According to r2SCAN, Ta2Co (I4/mcm) (+3% uniaxial strain along [110], other dimensions held) has a mean distance to the closest neighbouring atom of 2.580 angstrom, a min. Co–1NN distance of 2.484 angstrom and a longest Co–X distance (X = first-shell neighbor) of 2.649 angstrom.